F-43m GaSb(100) on F-43m AlSb(100), fit 2 by HSE06 (remark: this method missed its lab check) => conduction band discontinuity ΔEc (positive if higher in GaSb) -0.43 eV; vs experimental value: the interface of GaSb with AlSb: conduction band offset = 0.487 eV (AlSb's edge is the higher, 300 K)